Compound, Symmetry, Functional, Remark, Total spin moment per formula unit [μB]
Y₂W₃O₁₂ (yttrium tungstate), Pba2, r²SCAN0, -, 0.00
TlHS, Cmc21, vdW-DF-cx, -, 0.00
Ti₃Pd₂PtIn₃, P6̄2m, LAK, another spin order may be lower, 2.23
AgIn4Se5, I4/m, r2SCAN meta-GGA, -, 0.00
ErAuAg4, F-43m, r2SCAN meta-GGA, not the ground state, 2.74
ZnRhPuO₆, P3̄1c, r2SCAN meta-GGA, -, 0.00
C₂H₂O₄ (oxalic acid), P2₁/c, r²SCAN+D4, -, 0.00
LaScSe3, Pnma, r2SCAN meta-GGA, -, 0.00